Compound  Space group  Functional  Result
FeRh4SiZn2  P4/mmm  r2SCAN  resistivity–mean free path product along the worst axis 26.5 ×10⁻¹⁶ Ω m²; spin polarization P of the electric current 38 %
Mo2NbW  P4/mmm  r2SCAN  ρλ perpendicular to the c-axis 8.149 10⁻¹⁶ Ω m²; c-axis resistivity scaling figure of merit (ρ0λ) 8.194 10⁻¹⁶ Ω m²